DFT results

formula & symmetry & method & result \\
\hline
rhombohedral Ca1 O6 Sc2 Ti1 & R3, rhombohedral & r2SCAN & largest Pockels coefficient 5.13 pm/V; largest n3r 49.4 pm/V; largest n3r over the permittivity along the field 2.38 pm/V \\
SrSn3S4 & Pm & r2SCAN and r2SCAN+rVV10 & largest Pockels coefficient 12.3 pm/V; largest n3r 371 pm/V; largest n3r over the permittivity along the field 10.9 pm/V \\
rhombohedral Bi1 Mg2 O6 Sc1 & R3, rhombohedral & r2SCAN & largest Pockels coefficient 4.56 pm/V; largest n3r 42.1 pm/V; largest n3r over the permittivity along the field 3.00 pm/V \\
monoclinic Ga2 O7 Si1 Sr2 & P2₁, monoclinic & r2SCAN & largest Pockels coefficient 0.61 pm/V; largest n3r 3.17 pm/V; largest n3r over the permittivity along the field 0.34 pm/V \\
trigonal Mo2 Te6 W1 & P3m1, trigonal & r2SCAN and r2SCAN+rVV10 & largest Pockels coefficient 0.36 pm/V; largest n3r 8.76 pm/V; largest n3r over the permittivity along the field 0.93 pm/V \\
monoclinic Cu2 Ga2 S3 Te1 & C2, monoclinic & r2SCAN & largest Pockels coefficient 4.67 pm/V; largest n3r 117 pm/V; largest n3r over the permittivity along the field 10.5 pm/V \\
La4Ga6O15 & Ima2 & r2SCAN & largest Pockels coefficient 2.13 pm/V; largest n3r 16.3 pm/V; largest n3r over the permittivity along the field 0.70 pm/V \\
monoclinic ordered GeSe₁.₅S₀.₅ & Cm, monoclinic & r2SCAN and r2SCAN+rVV10 & largest Pockels coefficient 1.12 pm/V; largest n3r 9.99 pm/V; largest n3r over the permittivity along the field 2.10 pm/V \\
monoclinic Mg1 Na2 O4 Si1 & Pc, monoclinic & r2SCAN & largest Pockels coefficient 1.23 pm/V; largest n3r 4.63 pm/V; largest n3r over the permittivity along the field 0.80 pm/V \\
half-Heusler TiPdSn & - & r2SCAN & largest Pockels coefficient 1.26 pm/V; largest n3r 127 pm/V; largest n3r over the permittivity along the field 4.66 pm/V; refractive index 4.658 \\
tetragonal H7 Mg2 Sm1 & P4₁2₁2, tetragonal & r2SCAN & largest Pockels coefficient 0.69 pm/V; largest n3r 9.66 pm/V; largest n3r over the permittivity along the field 0.50 pm/V \\
trigonal O6 Si1 Sr1 Te1 & P312, trigonal & r2SCAN & largest Pockels coefficient 1.38 pm/V; largest n3r 8.24 pm/V; largest n3r over the permittivity along the field 0.85 pm/V \\
MgCdS2 & P-4m2 & r2SCAN & largest Pockels coefficient 2.01 pm/V; largest n3r 19.3 pm/V; largest n3r over the permittivity along the field 2.57 pm/V \\
MgGa2Te4 & I-4 & r2SCAN and r2SCAN+rVV10 & largest Pockels coefficient 5.96 pm/V; largest n3r 129 pm/V; largest n3r over the permittivity along the field 12.6 pm/V \\
alpha-Pb3V2O8 & C2 & r2SCAN & largest Pockels coefficient 6.70 pm/V; largest n3r 74.3 pm/V; largest n3r over the permittivity along the field 2.37 pm/V \\
monoclinic thallium(I) molybdate (Tl₂MoO₄) & C2, monoclinic & r2SCAN & largest Pockels coefficient 3.18 pm/V; largest n3r 28.1 pm/V; largest n3r over the permittivity along the field 1.64 pm/V \\